DFT results

Crystal & Symmetry & Method & Result \\
\hline
Mo4Ge3Sn & R3m & PBE & volume of the unit cell (hexagonal axes) 430.8 Å³; number of atoms in the cell 24; volume per atom 17.95 Å³ \\
Sn2Au7Rb4 & R-3m, No. 166 & WC & unit cell volume (hexagonal axes) 1175 Å³; number of atoms in the cell 39; volume per atom 30.13 Å³ \\
AlGaCr4 & P4/mmm, No. 123 & r2SCAN & conventional cell volume 80.46 Å³; number of formula units Z 1 \\
Zn5Cu2Hf4 & P2/m, No. 10 & r2SCAN & unit cell volume 184.9 Å³; number of formula units Z 1; volume per atom 16.81 Å³ \\